Calculated properties

When S₅Se₃Zr₄ (Cm, #8) is calculated with DFT-LDA, the average DOS within approximately ±0.4 eV of the Fermi level is 0.344 states/eV per atom.

We ran BEEF-vdW on CrMo₂N₄Nb (P3m1, #156) (P3m1 order with 9% unlike pairs) and found that its average DOS within approximately ±0.4 eV of the Fermi level is 0.591 states/eV per atom.